Formula, Symmetry, Functional, Result
SnGeO2, P4/nmm, r2SCAN+rVV10, unit cell volume 122.9 Å³; number of formula units Z 2
Fe4 O9 Ta2, Cc, r2SCAN+U, unit cell volume (60 atoms) 678.0 Å³
cobalt phosphoselenide (CoPSe), P2_13, r2SCAN, unit cell volume (12 atoms) 174.1 Å³
Ba2SnTiO6, Fm-3m, PBEsol, unit cell volume 534.7 Å³; number of formula units Z 4
Au1 Bi1 Cs1 K1, Ama2, HSE06, unit cell volume 658.6 Å³; number of formula units Z 4; volume per atom 41.16 Å³
Rb2NaP, P63/mmc, BLYP+D3(BJ), unit cell volume 255.4 Å³; number of formula units Z 2
Ag2CdSiSe2S2, C2, r2SCAN, unit cell volume 381.1 Å³; number of formula units Z 2; volume per atom 23.82 Å³
As1 Ga1 In3 P3, Amm2, PET-OMat-S (machine-learned potential), unit cell volume 412.6 Å³; number of formula units Z 2; volume per atom 25.79 Å³
Au1 Cu15 Pt4, P4/mmm, r2SCAN, unit cell volume 251.8 Å³; number of atoms in the cell 20
B1 lutetium monotelluride, -, PBEsol, unit cell volume 210.5 Å³; number of formula units Z 4; volume per atom 26.31 Å³
lutetium oxybromide (LuOBr), R-3m, r2SCAN+D4, "unit cell volume (hexagonal axes, Z = 6) 358.0 Å³; volume per atom 19.89 Å³"
Mn1 O6 Sr2 W1, Fm-3m, PBEsol, unit cell volume (Z = 4) 485.5 Å³; volume per atom 12.14 Å³
Cl1 Fe3 O6 Pb2, P-1, r2SCAN+U, unit cell volume 200.0 Å³; number of atoms in the cell 12; volume per atom 16.67 Å³
Ca9 Rb2 Se9, P4/nmm, r2SCAN, unit cell volume 1362 Å³; number of formula units Z 2
Mg1 Sr1 Zn1, P4/nmm, r2SCAN, unit cell volume (6 atoms) 168.4 Å³; volume per atom 28.07 Å³
Cd3 I4 Se3, Pm, HSE06, unit cell volume 451.7 Å³; number of atoms in the cell 10
Mg2Zn3S4Se, R3m, PBEsol, unit cell volume (hexagonal axes) 634.5 Å³; number of formula units Z 3
Fe1 O6 Sn2 Zn1, P1, r2SCAN+U, unit cell volume 115.9 Å³; number of formula units Z 1
Al2 Ba1 O6 Ti1, R-3, PBEsol, "unit cell volume (hexagonal axes, 30 atoms) 400.3 Å³"
Ir4 Ti3, I4/mmm, PBEsol, unit cell volume (14 atoms) 205.8 Å³
titanium orthosilicate (TiSiO4), I4_1/amd, r2SCAN, unit cell volume 233.1 Å³; number of formula units Z 4
La1 O12 Pd7, Im-3, r2SCAN, unit cell volume (Z = 2) 448.0 Å³
Al3 O6 Sc1, P-3m1, MACE-MPA-0 (machine-learned potential), unit cell volume 99.69 Å³; number of formula units Z 1
Al1 Ga1 O3, Pmn2_1, PBEsol, unit cell volume 143.0 Å³; number of atoms in the cell 10; volume per atom 14.30 Å³
Bi2 Os1 Zr6, I4/mmm, r2SCAN, unit cell volume 425.5 Å³; number of formula units Z 2
Bi2 Hg1 Sn2, P-1, LDA, unit cell volume (Z = 1) 138.1 Å³; volume per atom 27.62 Å³
Li1 Mg1 Pd1 Sb1, F-43m, PBEsol, unit cell volume 271.0 Å³; number of atoms in the cell 16; volume per atom 16.94 Å³
Ag3AsO4, I-42m, r2SCAN+rVV10, unit cell volume 241.9 Å³; number of atoms in the cell 16
B1 Fe1 W1, Pnma, r2SCAN, unit cell volume (Z = 4) 125.5 Å³
YTeH, P63/mmc, PBEsol, unit cell volume (Z = 2) 113.2 Å³; volume per atom 18.86 Å³
As2 Bi1 Li12 P1, Imm2, LDA, unit cell volume (32 atoms) 510.7 Å³
Ca1 Cu1 Lu1 Se3, Cmcm, r2SCAN, unit cell volume (24 atoms) 541.4 Å³